First-principles data

Compound & Space group & Case & Functional & Result \\
\hline
MnCo$_{3}$ & No. 194 & +2% biaxial strain in the (0001) plane, other dimensions held & PBEsol+DMFT & Sommerfeld parameter γ 39.164 mJ/(mol K²) \\
K$_{2}$MgZr$_{2}$Se$_{6}$ & No. 12 & - & r2SCAN+rVV10 & entropy of lattice vibrations at 50 K 51 J/(mol K); entropy of lattice vibrations at 100 K 154 J/(mol K); entropy of lattice vibrations at 200 K 310 J/(mol K); entropy of lattice vibrations at 298 K 414 J/(mol K); entropy of lattice vibrations at 600 K 601 J/(mol K); entropy of lattice vibrations at 1000 K 739 J/(mol K) \\
Nb3As2 & P4/m & - & r2SCAN & ΔE$_{hull}$ 27 meV atom⁻¹; cohesive energy (E$_{coh}$) 5.68 eV/atom; electronic density of states at the Fermi level N(E$_{F}$) 0.55 per eV per atom; unrenormalized Sommerfeld coefficient γ$_{0}$ 6.45 mJ/(mol K²); density ρ 8.25 g/cm³ \\
KNaSe & F-43m & - & LDA & α$_{V}$/3 (300 K) 26.85 ppm/°C; Grüneisen coefficient at a temperature of 300 K 1.421; constant-pressure heat capacity (Cp) at room temperature 74.97 J/(mol K); S_298.15 122.10 J/(mol K) \\